Calculated properties

compound, space group, case, experimental value, theory, remark, result
hexagonal La5AgBi3, P6_3/mcm, -, -, r2SCAN+rVV10, -, bulk resistivity times mean free path along the axis where the product is largest 47.6 ×10⁻¹⁶ Ω m²; degree of spin polarization of the current 18 %
hexagonal Fe3GaGe2, P6/mmm, (10-10)-oriented surface, -, r2SCAN meta-GGA, -, electron work function 4.53 eV
orthorhombic palladium diselenide, Cmce, -, -, r2SCAN+rVV10, -, average partial charge on palladium by Bader partitioning 0.30 e; average partial charge on selenium by Bader partitioning -0.15 e
monoclinic TlAuI3, C2/m, -, -, r2SCAN+rVV10, -, electron DOS effective mass 1.5 m_0; CB effective density of states at 300 K 4.6e+19 cm^-3; energy difference between the first and second conduction bands 2.43 eV; hole effective mass 0.67 m_0; m_dh* 1.6 m_0; effective density of states in the valence band at 300 K 5e+19 cm^-3
orthorhombic In3BrCl5, Cmmm, -, -, r2SCAN+rVV10, -, number of electrons in occupied 5s states per In atom 1.4; centroid of the occupied In 5s PDOS (E_VBM = 0) -3.45 eV; number of electrons in occupied 5p states per In atom 1.1; number of electrons in occupied 4p states per Br atom 5.3; centroid of the occupied Br 4p PDOS (E_VBM = 0) -2.56 eV; number of electrons in occupied 3p states per Cl atom 5.4
cubic aluminium nitride, F-43m, -, zone-centre LO phonon = 897 cm⁻¹ (zincblende), r2SCAN+D4, -, top Γ-point phonon frequency ν_max with the long-range dipole-dipole (LO-TO) correction 918 1/cm; longitudinal optical phonon frequency at the Γ point 918 1/cm
melt-quenched amorphous (Al2O3)0.66(Y2O3)0.21(Ta2O5)0.13, -, -, -, r2SCAN meta-GGA, a learned potential made the glass, calculated gap with tail states 4.198 eV
triclinic Li4WO5, P-1, "F at the O position (F_{O}), Wyckoff 2i, at 0.28 0.01 0.25 in direct coordinates", -, r2SCAN with HSE06 band edges, further charges may be stable, unpaired electron number in the q = +1 state 0.00; unpaired electron number in the q = 0 state 1; unpaired electron number in the q = -1 state 0.00
Ta2Te, C2/m, -, -, r2SCAN meta-GGA, -, formation energy from the elements -0.18 eV per atom
monoclinic YP2, P2_1/c, -, -, r2SCAN meta-GGA, -, CIE 1976 lightness 70; CIELAB a* 2; color parameter b* -1; C* value in CIELAB color space 3
orthorhombic LaCoN3, Cmmm, -, -, r2SCAN meta-GGA, -, plasma frequency 1.72 eV; Fermi velocity v_F (rms) 2.75 ×10⁵ m/s; ρ_0 × λ 53.0 ×10⁻¹⁶ Ω m²; lowest plasma frequency ω_p 1.13 eV; largest principal plasma frequency 2.43 eV; resistivity × MFP along the best axis 32.1 ×10⁻¹⁶ Ω m²
trigonal Pa2AsN2, P-3m1, -, -, r2SCAN meta-GGA, -, R at λ = 450 nm 42 %; R at λ = 550 nm 45 %; R at λ = 633 nm 43 %; R at λ = 650 nm 42 %
orthorhombic IrCuAl, Imma, -, -, MACE-MPA-0 (machine-learned potential), -, mean atomic volume 14.5 Å³/atom
cassiterite (tin(IV) oxide), -, O self-interstitial (O_{i}), -, r2SCAN with HSE06 band edges, -, "ZPL energy for electron capture by the +1 charge state 2.06 eV; reorganization energy for electron capture by the q = +1 defect 0.87 eV; average vibrational quantum for electron capture by a centre of charge +1 64 meV; lower limit of the Huang-Rhys parameter for electron capture at q = +1 13.6; classical barrier height E_b for radiationless electron capture at defect charge +1 0.40 eV; E_em (radiative e⁻ capture, initial charge +1) 1.18 eV"
hexagonal Li5Ni, P-62m, lattice fixed to that of Li5Pd, -, r2SCAN meta-GGA, -, lowest Γ-point phonon frequency excluding acoustic modes (imaginary reported as negative) 109.9 1/cm
monoclinic BiVSe2, C2, -, -, r2SCAN meta-GGA, -, elastic constant C46 -3.5 GPa
monoclinic yttrium pentaborate, P2_1/c, -, -, r2SCAN meta-GGA, -, effective mass of electrons 4.20 m_0
rhombohedral Rb2Ni2C6O15, R-3c, -, -, r2SCAN+U, -, formation energy from the elements -1.56 eV per atom
tetragonal Ba3U2P2O5, I4/mmm, -, -, r2SCAN meta-GGA, -, effective mass of electrons 3.00 m_0
CaMgSi, Pnma, -, -, r2SCAN meta-GGA, -, modulus of elasticity in shear 44 GPa; elastic modulus (E) 104 GPa
monoclinic SrCaS6, C2, -, -, r2SCAN meta-GGA, -, convex hull distance ΔE_hull 66 meV atom⁻¹; cohesive energy (E_coh) 3.87 eV per atom; density ρ 2.79 g/cm³
cubic CaY2O4, Fd-3m, "(111)-oriented surface, outermost layer a half-occupied layer of Y, subsurface Ca", -, r2SCAN meta-GGA, -, occupied surface-state energy referenced to the valence band top 0.53 eV; bulk CBM minus lowest unoccupied surface-state energy 2.53 eV; isotropic surface stress f (tensile positive) -1.3 N/m
orthorhombic Zr2AlAs, Amm2, -, -, r2SCAN meta-GGA, -, absorption cross section per unit volume of a small sphere in water from 400 to 700 nm 15 μm²/μm³; absorption cross section per unit volume of a small sphere in water from 700 to 1350 nm 6.0 μm²/μm³
tetragonal BaMg4In2, P4_2/mnm, -, -, r2SCAN meta-GGA, -, 5d-projected local density of states at the Fermi level per eV per barium atom 0.83; 5s-projected local density of states at the Fermi level per eV per indium atom 0.052; 5p-projected local density of states at the Fermi level per eV per indium atom 1.10
hexagonal EuCdSn, P6_3mc, -, -, r2SCAN meta-GGA, -, R at λ = 450 nm 57 %; R at λ = 550 nm 62 %; R at λ = 633 nm 56 %; R at λ = 650 nm 55 %
TbSF, P4/nmm, Pr on Tb's site, -, r2SCAN with HSE06 band edges, 4f levels left out, (+/0) charge transition level above the VBM 0.05 eV; donor ionization energy (+/0) 2.13 eV
tetragonal In2GaAsP2, I-4m2, -, -, r2SCAN meta-GGA, -, lowest Γ-point phonon frequency excluding acoustic modes (imaginary reported as negative) 57.10 1/cm
monoclinic magnesium bisulfate, P2_1/c, -, -, r2SCAN meta-GGA, -, elastic constant C44 27.2 GPa; elastic constant C55 20.0 GPa; elastic constant C66 34.6 GPa; elastic constant C15 4.8 GPa; elastic constant C25 4.7 GPa; elastic constant C35 -3.1 GPa
orthorhombic MgSiAsP, I2_12_12_1, Fe at the Mg position (Fe_{Mg}), -, r2SCAN with HSE06 band edges, -, "ZPL energy for electron capture by the +1 charge state 1.44 eV; reorganization energy for electron capture by the q = +1 defect 0.13 eV; E_em (radiative e⁻ capture, initial charge +1) 1.32 eV; 300 K emission peak width (FWHM) for capture of a CBM electron by the +1 charge state 0.19 eV"
rhombohedral Ga7P2Bi4Sb, R3m, -, -, r2SCAN+rVV10, -, formation energy from the elements -0.07 eV per atom
orthorhombic GePBr, Pnma, Si at the P position (Si_{P}), -, "the study of a defect (r2SCAN+rVV10, against HSE06's band edges)", -, ΔE_f of the defect at midgap under optimal growth conditions for its formation 2.48 eV
tetragonal ThCr2Ge2, I4/mmm, -, -, r2SCAN meta-GGA, "metallic, and in good metals electrons carry most of the heat", B/G ratio 1.73; compressional wave velocity 4.76 km s⁻¹; transverse elastic wave velocity v_t 2.72 km s⁻¹; Debye velocity 3.02 km s⁻¹; T_Debye 337 K; lower limit of lattice thermal conductivity 0.80 W m⁻¹ K⁻¹